| Crystal | Space group | Method | Remark | Hole mobility μh along the tetragonal, trigonal or hexagonal c axis [cm²/Vs] | Hole mobility μh along the most favorable axis, calculated with full matrix elements [cm²/Vs] |
|---|---|---|---|---|---|
| Cd2PbSiP4 | I-4 | PBEsol, with HSE06's band energies | not converged | 120 | 120 |